- Na₄CuAgCl₆ in No. 65: GGA-PBEsol conventional cell volume 492.3 Å³, number of atoms in the cell 24, volume per atom 20.51 Å³
- fluorite-type platinum dialuminide: MEAM (force field) conventional cell volume 211.4 Å³, number of formula units Z 4, volume per atom 17.62 Å³
- NaSbSe2 in R-3m: r2SCAN+rVV10 conventional cell volume (hexagonal axes, Z = 3) 304.1 Å³, volume per atom 25.34 Å³
- Ca₂InAl₃P₄ in No. 156: r²SCAN conventional cell volume (10 atoms) 221.5 Å³
- AgZnGaTe₃ in No. 81: r2SCAN+rVV10 conventional cell volume (24 atoms) 706.6 Å³, volume per atom 29.44 Å³
- Sr2GeN2 in Cmce: r²SCAN conventional cell volume 752.2 Å³, number of atoms in the cell 40
- RbKLuF₅ in No. 12: r2SCAN+rVV10 conventional cell volume (32 atoms) 545.6 Å³
- Ca₂GeSiN₄ in No. 82: HSE06 conventional cell volume 200.8 Å³, number of atoms in the cell 16
- PdCuAs in I4mm: r²SCAN conventional cell volume 87.66 Å³, number of formula units Z 2
- SrIn₂ZrN₄ in No. 164: r²SCAN conventional cell volume (8 atoms) 120.3 Å³, volume per atom 15.04 Å³
- CaLa in No. 187: PET-OMat-S (machine-learned potential) conventional cell volume (2 atoms) 77.52 Å³, volume per atom 38.76 Å³
- B2PSb in P3m1: GGA-PBEsol conventional cell volume (Z = 1) 58.55 Å³
- LuScZnIn in No. 139: r2SCAN+D3(BJ)-ATM conventional cell volume 338.7 Å³, number of formula units Z 4
- Pb6STe5 in C2/m: MACE-MPA-0 (machine-learned potential) conventional cell volume 815.5 Å³, number of formula units Z 2, volume per atom 33.98 Å³
- 3R-niobium disulphide: rev-vdW-DF2 conventional cell volume (hexagonal axes) 172.6 Å³, number of formula units Z 3, volume per atom 19.18 Å³
- MnSbO₃F in No. 9: r2SCAN+U conventional cell volume 290.6 Å³, number of atoms in the cell 24
- NaLiNb2O6 in R3: SevenNet-l3i5 (machine-learned potential) conventional cell volume (hexagonal axes) 359.4 Å³, number of formula units Z 3
- BaZrTeS₂ in No. 129: r2SCAN+rVV10 conventional cell volume (10 atoms) 294.1 Å³
- Ga2Al2Hf3Sn2O16 in C2/m: r²SCAN conventional cell volume (50 atoms) 590.5 Å³
- Li₂CuSb in No. 216: r²SCAN conventional cell volume (16 atoms) 249.8 Å³
- lithium aluminum molybdate in No. 2: HSEsol conventional cell volume (24 atoms) 292.1 Å³
- W₃O₅ in No. 58: r²SCAN conventional cell volume (Z = 4) 399.0 Å³
- Cd₂GeSiAs₄ in No. 82: r2SCAN+rVV10 conventional cell volume 388.6 Å³, number of formula units Z 2
- CaAuSb in No. 186: HSE06 conventional cell volume (6 atoms) 150.9 Å³, volume per atom 25.15 Å³
- MgSiN2 in P3m1: SevenNet-0+D3(BJ) (machine-learned potential) conventional cell volume (Z = 1) 43.57 Å³, volume per atom 10.89 Å³
- LaNi₂Mg in No. 166: GGA-PBEsol conventional cell volume (hexagonal axes) 227.2 Å³, number of formula units Z 3, volume per atom 18.93 Å³
- MoMnPb₄ in No. 180: GGA-PBE conventional cell volume (Z = 3) 423.0 Å³
- LiGa₃ in No. 65: GGA-PBEsol conventional cell volume 132.4 Å³, number of atoms in the cell 8
- lithium indium tungstate in No. 15: HSE06 conventional cell volume (Z = 4) 557.8 Å³
- Ba₃SrAg₄Se₆ in No. 8: HSE06 conventional cell volume (28 atoms) 784.4 Å³
- SrNbO₃ in No. 140: HISS conventional cell volume 257.0 Å³, number of atoms in the cell 20
- Ti₂MoAu in No. 123: r²SCAN conventional cell volume (4 atoms) 64.96 Å³